Task: estimate the LDA+U result for a sheet of CoCl2.
Answer: largest local magnetic moment (spin contribution) 2.642 μ_B

Q: What does r2SCAN give for carbon-doped GaAs grown at 1000 °C and anion share 0 with a dopant concentration of 10^18.5 cm⁻³?
A: The log10 of the p-type carrier density in 1/cm³ is 18.53, the acceptor energy level is 0.0202 eV, the log10 of the compensating charge concentration in cm⁻³ is 13.07 and the supersaturation in energy terms is 0.581 eV.

Q: What does r2SCAN meta-GGA give for α-cristobalite silica(001) surface (7.1-Å-thick slab)?
A: The γ_surf is 2.2 J/m².
Measurements on SiO2 (phase not stated) find a mean surface energy of 0.307 J/m² (silica).

Task: estimate the DFT (PBE) result for B2Hf3N2 (R-3m, #166).
Answer: crystal density 12.60 g cm⁻³, E_hull (compound itself excluded from the hull) 13 meV/atom, atomization energy per atom 7.41 eV per atom and DOS at EF 0.22 per eV per atom

Q: What does DFT (PBEsol) give for zinc oxide (ZnO)?
A: The lattice parameter along the a axis is 3.231 Å, the c is 5.216 Å, the crystal density is 5.730 g cm⁻³, the mean NN distance is 1.970 Å, the minimum first-shell distance around O is 1.970 Å and the longest O bond length in the first coordination shell is 1.977 Å.
Experimentally, ZnO (P63mc) has a = 3.24, c = 5.18 Å (wurtzite) and a density of 5.68 g/cm³ (hexagonal (6mm), single crystal).

Task: estimate the r2SCAN meta-GGA result for C15 LaOs2 (Fd-3m).
Answer: ΔEf 0.0 eV per atom

Task: estimate the DFT (PBEsol) result for ordered Sn0.25Si0.75 (P-4m2, #115) (under uniaxial strain of -1.6% in the [100] direction).
Answer: bulk elastic modulus 79 GPa

Task: estimate the r2SCAN meta-GGA result for Sb2TlZn2 (I4/mmm, #139).
Answer: ΔEf 0.0 eV per atom